## ScRuSn (P-62m)
r²SCAN results
largest atomic magnetic moment: 0.18 μ_B
magnetization: 0.02 T
absolute value of the spin polarization at EF: 41 %
lowest energy among non-FM spin configurations, referenced to FM: 0.0 meV per magnetic atom

## NaLiCa2Cl6 (R3)
r2SCAN, an upper bound results
polar well depth: 32.2 meV/atom
ferroelectric switching barrier: 32.2 meV/atom

## NiCuAl2 (P-6m2)
LDA results
softest optical mode frequency at q = 0 (negative if unstable): 119.2 cm⁻¹

## silver selenide (Ag2Se) (Fm-3m)
r²SCAN results
longitudinal sound velocity vl (polycrystalline): 3.043 km/s
transverse acoustic velocity vT in polycrystalline form: 0.696 km/s
θD from elastic constants: 84.79 K
experiment: Ag2Se (P212121): Debye temperature = 141 K (298 K)

## RbNa2As (Fm-3m)
r²SCAN results
ρ: 3.26 g/cm^3
signed distance to the hull of all other phases (positive above): 43 meV/atom
atomisation energy per atom: 1.91 eV per atom

## CSi3 (P3m1)
GGA-PBEsol results
mean density of states in a window of roughly ±0.2 eV centred on EF: 0.195 states/eV per atom

## CuZnMn3O8 (Cm)
GGA-PBE results
largest atomic magnetic moment: 2.39 μ_B
magnetization: 0.00 T
lowest energy among non-FM spin configurations, referenced to FM: -5 meV per magnetic atom

## Hg2SCN (C2/m)
r2SCAN+D4 results
cell volume per atom: 22.1 A^3/atom

## ZrTeCl2 (Pnma)
r²SCAN results
net magnetic moment μ: 0.00 Bohr magnetons per atom

## Li3IrAl2 (P4/mmm)
r²SCAN results
heat of formation: -0.39 eV per atom

## Na2MgSiO4 (Pc)
r²SCAN results
ρ: 2.68 g/cm^3
atomisation energy per atom: 5.16 eV per atom

## SrCu2CdCl6 (P312)
r2SCAN+D3 results
heat of formation: -1.49 eV per atom